When a-(ZrO2)0.715(Y2O3)0.212(TiO2)0.073 is calculated with r2SCAN+rVV10 (remark: a learned potential made the glass; this method failed its lab check; its conductivities tend to be low), the thermal conductivity at 600 K from Allen-Feldman theory is 1.16 W/(m K).
When amorphous In11Sn7Se82 is calculated with r2SCAN+rVV10 (remark: a learned potential made the glass; this method failed its lab check; its conductivities tend to be low), the thermal conductivity at 600 K from Allen-Feldman theory is 0.143 W/(m K).
When amorphous Al81Ta7Hf6La6 oxide is calculated with r2SCAN+rVV10 (remark: a learned potential made the glass; this method failed its lab check; its conductivities tend to be low), the thermal conductivity at 600 K from Allen-Feldman theory is 1.41 W/(m K).
When amorphous Al56Hf44 oxynitride with 45% N is calculated with r2SCAN+rVV10 (remark: a learned potential made the glass; this method failed its lab check; its conductivities tend to be low), the thermal conductivity at 100 K from Allen-Feldman theory is 0.349 W/(m K), the thermal conductivity at 150 K from Allen-Feldman theory is 0.522 W/(m K), the thermal conductivity at 200 K from Allen-Feldman theory is 0.663 W/(m K), the thermal conductivity at 250 K from Allen-Feldman theory is 0.772 W/(m K), the thermal conductivity at 400 K from Allen-Feldman theory is 0.960 W/(m K) and the thermal conductivity at 500 K from Allen-Feldman theory is 1.02 W/(m K).